r²SCAN run on cubic ZrV3 intermetallic (Fm-3m) (remark: doubtful: it includes the strain energy of another functional's geometry) finished: mixing energy relative to V and Zr in the Im-3m structure = 181.9 meV/atom